| Crystal | Space group | lab value | Theory | Remark | Result |
|---|---|---|---|---|---|
| Ni₃Pt₇Cu₂ intermetallic | Fmmm | - | r²SCAN | - | convex hull distance ΔE_hull 26 meV/atom; energy of cohesion 5.25 eV per atom; N(EF) 0.74 per eV per atom; bare linear specific-heat coefficient γb 21.0 mJ/(mol K²); density ρ 16.88 g/cm3; heat of formation with spin-orbit effects included -0.111 eV per atom |
| tetragonal pentamolybdenum trisilicide (Mo5Si3) | - | melting point = 2180 °C (tetragonal) | PET-MAD corrected by r2SCAN, by thermodynamic integration | - | Tm 2445 K; heat of fusion by a potential corrected by DFT 342.4 kJ/mol; ΔV_fus/V (interatomic potential with DFT correction) 7.5 % |
| ScZrRhPd intermetallic | F4̄3m | - | r²SCAN | - | convex hull distance ΔE_hull 58 meV/atom; energy of cohesion 5.65 eV per atom; N(EF) 0.77 per eV per atom; bare linear specific-heat coefficient γb 7.28 mJ/(mol K²); density ρ 8.09 g/cm3 |
| amorphous Si46B30P24 oxide | - | - | r2SCAN+rVV10 | a learned potential made the glass | S_vib(300 K) 1.66 k_B per atom; zero-point energy per atom 112 meV/atom |